First-principles data

## InN(11-20) (P6₃mc) grown on AgCoO₂(10-10) (P6₃/mmc)
r2SCAN+rVV10 results
work of separation per unit area: 0.92 J/m^2
shortest film–substrate distance: 2.04 Å
interface dipole potential: -0.21 eV

## orthorhombic AuTe₂I (Pmma), n-type carriers
r2SCAN with spin–orbit coupling results
remark: The undoped crystal's own electrons and holes change the coefficient by 10 μV/K or more up to 10²⁰ per cm³ at 300 K, up to 10²¹ at 600 K and up to 10²¹ at 900 K, and the second set's often at heavier doping and lower temperature too. Those values, of which some even have their sign reversed, hang on the overlap, and on giving electrons and holes the same relaxation time. r2SCAN can close a real gap. HSE06 gives these bands no gap
thermopower at 600 K for a doping level of 1e+19 cm⁻³: 5 μV K⁻¹
thermopower at 600 K for a doping level of 1e+20 cm⁻³: -4 μV K⁻¹
thermopower at 600 K for a doping level of 1e+21 cm⁻³: -47 μV K⁻¹

## hafnium zirconium oxide glass (Zr/(Hf+Zr) = 0.34)
r2SCAN+rVV10 results
remark: a learned potential made the glass
harmonic lattice specific heat CV at 500 K: 0.370 J/(g K)
harmonic lattice specific heat CV at 600 K: 0.382 J/(g K)

## VPt3Zn2 (P4/mmm)
DFT (r2SCAN) results
volume: 14.3 Å^3/atom

## monolayer HfS2 on Ag(110)
r2SCAN+rVV10 results
unrelaxed work of adhesion: 0.826 J/m^2
interface distance d: 2.342 Å
WF of the contact: 4.115 eV
vacuum level shift on adding the 2D layer: 0.919 eV

## monoclinic Cu₅Ni₂La₅ (C2/m)
DFT (r2SCAN) results
volume: 22.3 Å^3/atom

## cubic NbFeF₆ (Fm-3m)
HLE17 results
total magnetic moment per atom: 0.37 μB/atom

## rhombohedral Co₃RuGeSi₃ (R3), -3% biaxial strain parallel to (0001), zero out-of-plane strain
DFT-LDA results
density of states within about 0.2 eV of the Fermi energy: 0.718 states/eV per atom
largest atomic spin magnetic moment: 0.002 μB

## monoclinic RbLuS₂O₈ (P2/c), hole-type charge carriers
r2SCAN with spin–orbit coupling results
remark: The holes are so heavy that they may hop rather than move in bands, which the calculation assumes
thermopower at 600 K for a doping level of 1e+18 cm⁻³: 854 μV K⁻¹
thermopower at 600 K for a doping level of 1e+19 cm⁻³: 656 μV K⁻¹
thermopower at 600 K for a doping level of 1e+20 cm⁻³: 458 μV K⁻¹
thermopower at 600 K for a doping level of 1e+21 cm⁻³: 260 μV K⁻¹

## rhombohedral CrCl3 (R-3)
r2SCAN+U+rVV10 results
electron band mass: 5.90 m0

## LaRhIrAl5 (Imm2)
DFT (r2SCAN) results
DOS(EF) (with SOC): 0.41 per eV per atom
spin-orbit-corrected cohesive energy E_coh: 5.03 eV per atom

## monoclinic C₆H₈KN₅O₂ (C2/c)
r2SCAN+rVV10 results
formation energy relative to the convex hull: 199 meV per atom
cohesion energy: 4.66 eV per atom
density ρ: 1.58 g/cm³